First-principles data

Formula & Method & Zero-point lattice expansion ΔV/V [% of volume] & V(300 K) [Å^3/atom] & Mass density at 300 K [g/cm^3] & Static-lattice bulk modulus [GPa] & Bulk modulus at 0 K [GPa] & Bulk modulus at 300 K [GPa] \\
\hline
cubic dititanium carbide & DFT-r2SCAN & 0.52 & 13.45 & 4.44 & 147 & 144 & 143 \\